Calculated properties

HgFeCl2 (C2/m) by r²SCAN+U+rVV10 → average volume per atom 24.5 Å³ per atom
BaTm2ZnO5 (Pnma) by DFT-r2SCAN (remark: without LO-TO splitting) → maximum zone-center phonon frequency (no LO-TO splitting) 618 cm-1